According to r²SCAN, Ga4Au5 (I4/m, #87) has a mean Bader basin volume (Au) of 23.2 Å³ and a mean Bader basin volume (Ga) of 17.1 Å³. According to r²SCAN, GaZn14Mg (Amm2, #38) has a mean Bader basin volume (Mg) of 5.7 Å³, a mean Bader basin volume (Zn) of 15.2 Å³ and a mean Bader basin volume (Ga) of 19.4 Å³. According to r2SCAN+rVV10, AgSrSb2 (Pnma, #62) has a mean Bader basin volume (Sr) of 19.7 Å³, a mean Bader basin volume (Ag) of 21.2 Å³ and a mean Bader basin volume (Sb) of 35.3 Å³. At the r²SCAN level, L12 Co3Ta shows a mean Bader basin volume (Ta) of 12.3 Å³ and a mean Bader basin volume (Co) of 11.7 Å³. At the r2SCAN+rVV10 level, C2H10O3S (P21/c) shows a mean Bader basin volume (C) of 11.1 Å³, a mean Bader basin volume (H) of 4.4 Å³, a mean Bader basin volume (O) of 18.3 Å³ and a mean Bader basin volume (S) of 17.6 Å³. According to r²SCAN, CaSO4 (P6_222, #180) has a mean Bader basin volume (Ca) of 12.0 Å³, a mean Bader basin volume (S) of 3.4 Å³ and a mean Bader basin volume (O) of 15.9 Å³. According to r²SCAN, Na4P4O8N4H4·2H2O (C2/c, #15) has a mean Bader basin volume (Na) of 8.8 Å³, a mean Bader basin volume (P) of 3.1 Å³, a mean Bader basin volume (O) of 18.4 Å³, a mean Bader basin volume (N) of 16.4 Å³ and a mean Bader basin volume (H) of 2.4 Å³. At the r²SCAN level, CaCu9Sn4 (I4/mcm) shows a mean Bader basin volume (Ca) of 15.3 Å³, a mean Bader basin volume (Cu) of 14.1 Å³ and a mean Bader basin volume (Sn) of 21.3 Å³. At the r2SCAN+rVV10 level, Tl3IBrF (P2_1/m, #11) shows a mean Bader basin volume (Tl) of 29.5 Å³, a mean Bader basin volume (I) of 47.5 Å³, a mean Bader basin volume (Br) of 35.3 Å³ and a mean Bader basin volume (F) of 14.6 Å³. At the r2SCAN+rVV10 level, MoO2Cl2·H2O (Pmn2_1, #31) shows a mean Bader basin volume (Mo) of 9.8 Å³, a mean Bader basin volume (O) of 15.6 Å³, a mean Bader basin volume (H) of 2.2 Å³ and a mean Bader basin volume (Cl) of 29.5 Å³. At the r²SCAN level, LaAu4Ge2 (P42/mnm) shows a mean Bader basin volume (La) of 21.9 Å³, a mean Bader basin volume (Au) of 21.1 Å³ and a mean Bader basin volume (Ge) of 16.8 Å³. At the r²SCAN level, Cr4MgS8 (R3m, #160) shows a mean Bader basin volume (Mg) of 5.4 Å³, a mean Bader basin volume (Cr) of 9.4 Å³ and a mean Bader basin volume (S) of 24.4 Å³.